Computed values

With DFT (r2SCAN), we obtain for Rb2BaPt2(CN)8 in #123 a cell volume V (21 atoms) of 426.3 Å³.